| crystal | symmetry | functional | result |
|---|---|---|---|
| Ti₃Co₂Cd | Fd-3m | DFT (r2SCAN) | orientationally averaged coefficient of linear thermal expansion α_L at room temperature from fully quasiharmonic r²SCAN calculations 10.5 ×10⁻⁶ K⁻¹; percentage of the positive CTE contribution offset by negative-Grüneisen modes at room temperature (r2SCAN) 0.00 %; r2SCAN estimate of the isochoric thermal pressure slope dP_th/dT at high T 4.24 MPa/K |
| spinel MgRh2O4 | Fd-3m | DFT (r2SCAN) | orientationally averaged coefficient of linear thermal expansion α_L at room temperature from fully quasiharmonic r²SCAN calculations 4.6 ×10⁻⁶ K⁻¹; percentage of the positive CTE contribution offset by negative-Grüneisen modes at room temperature (r2SCAN) 7 %; κ_lat/α_linear (r2SCAN, 300 K) 12.32 MW/m |